According to r2SCAN, Cu2ScZn5 (Immm, No. 71) has a modulus of rigidity (G) of 36.3 GPa, an elastic modulus (E) of 96.3 GPa, a Poisson's ratio (μ) of 0.33, a theoretical density of 7.10 g/cm³, a bulk modulus under hydrostatic loading of 83.0 GPa and a universal anisotropy of 6.1.
At the HSE06 + SOC level, holes in CuAu-ordered AsGa2Sb shows a max. power factor/τ (T = 300 K) of 4.3 ×10¹⁰ W/(m K² s), a max. power factor/τ (T = 600 K) of 17 ×10¹⁰ W/(m K² s) and a max. power factor/τ (T = 900 K) of 37 ×10¹⁰ W/(m K² s).